{"compound": "PrAg2Zn3", "space_group": "P6/mmm", "system": "(11-21) surface", "method": "r2SCAN meta-GGA", "remark": "on (11−21), C next to Pr, H to Pr and Zn", "barrier to splitting gaseous CH4 in r2SCAN [eV]": 1.14, "barrier to splitting adsorbed CH4 in r2SCAN [eV]": 1.42, "transition-state energy for splitting CH4 in r2SCAN [eV]": 1.14}
{"compound": "RhPtCu", "space_group": "#156", "method": "r2SCAN meta-GGA", "interband ε2 (0.5 eV)": 171, "interband ε2 (0.75 eV)": 87, "interband ε2 (1 eV)": 58, "interband ε2 (1.25 eV)": 38, "interband ε2 (1.5 eV)": 31, "interband ε2 (2 eV)": 22}
{"compound": "BiSc5Te4", "space_group": "#71", "method": "r2SCAN+rVV10", "reflectance (450 nm) [%]": 30, "reflectance (550 nm) [%]": 26, "reflectance (633 nm) [%]": 27, "reflectance (650 nm) [%]": 27}
{"compound": "Mg3ZnO4", "space_group": "P4/mmm", "system": "Cl on O's site, site 1d at 0.5 0.5 0.5", "method": "HSE06 hybrid DFT", "transition level above valence band (+1/0) [eV]": 4.49, "transition level below conduction band (+1/0) [eV]": 0.03}
{"compound": "MnAlSi(010) slab", "space_group": "#62", "system": "thickness t = 6.0 Å", "method": "DFT (PBEsol)", "surface energy [J/m²]": 2.7}
{"compound": "Ba2Pt3AuGe4", "space_group": "P-4m2", "method": "r2SCAN meta-GGA", "states at the Fermi level per eV per atom of its element (Ba 5d)": 0.51, "states at the Fermi level per eV per atom of its element (Pt 5d)": 0.31, "states at the Fermi level per eV per atom of its element (Au 5d)": 0.16, "states at the Fermi level per eV per atom of its element (Ge 4s)": 0.041, "states at the Fermi level per eV per atom of its element (Ge 4p)": 0.56}
{"compound": "cubic gallium(III) phosphide", "lab value": "smallest direct gap = 2.9 eV, band gap = 2.25 eV (zincblende, 300 K)", "method": "HSE06 hybrid DFT", "computed least direct gap [eV]": 2.79, "computed band gap with spin-orbit coupling [eV]": 2.23}
{"compound": "bulk 2H-tungsten diselenide", "system": "C(i) migration, q=0", "method": "HSE06 hybrid DFT", "migration barrier (within the (0 0 1) plane) [eV]": 1.82}
{"compound": "Al3O3(PO4)", "space_group": "#160", "system": "holes in the valence band", "method": "HSE06 + SOC", "Seebeck coefficient at 300 K (doping 1e+18 per cm³) [μV/K]": 731, "Seebeck coefficient at 300 K (doping 1e+19 per cm³) [μV/K]": 533, "Seebeck coefficient at 300 K (doping 1e+20 per cm³) [μV/K]": 336, "Seebeck coefficient at 300 K (doping 1e+21 per cm³) [μV/K]": 153}
{"compound": "Ag7ScF12", "space_group": "#148", "method": "r2SCAN meta-GGA", "nearest neighbours (Sc–F) [Å]": 2.02, "nearest neighbours (Ag–F) [Å]": 2.23}
{"compound": "HgP2", "space_group": "Pna21", "system": "Ge on P's site, site 4a at 0.12 0.44 0.35", "method": "r2SCAN with HSE06 band edges", "unpaired electrons (charge 0)": 1, "unpaired electrons (charge -1)": 0.00}
{"compound": "La2Pd4P3", "space_group": "#119", "method": "mBEEF", "density of states within about 0.2 eV of the Fermi level [states/eV per atom]": 0.232}